DFT results

pseudowollastonite-type SrGeO3 [C2/c], O 1s core level / HSE06 / VBM-referenced binding energy (BE) 526.90 eV
ScAlO3 perovskite, O 1s core level, reference: IrO2, in space group 136 / r2SCAN / VBM-referenced binding energy (BE) 528.17 eV / ΔBE -1.83 eV / core-level shift excluding final-state screening -3.88 eV / final-state contribution to the CLS 2.05 eV
scheelite CaWO4, W 4f core level, reference: tungsten, in space group 229 / r2SCAN / VBM-referenced binding energy (BE) 32.60 eV / ΔBE 1.20 eV / core-level shift excluding final-state screening -0.78 eV / final-state contribution to the CLS 1.98 eV
PdF4 [Fdd2], F 1s core level / HSE06 / VBM-referenced binding energy (BE) 679.72 eV
β-K2SO4-type Ba2SiO4, Si 2p3/2 core level / HSE06 / VBM-referenced binding energy (BE) 97.66 eV
Ca2RuO4 [Pbca], Ca 2p3/2 core level / HSE06 / VBM-referenced binding energy (BE) 343.83 eV
delafossite AgAlO2 [R-3m], Al 2p3/2 core level / HSE06 / VBM-referenced binding energy (BE) 71.76 eV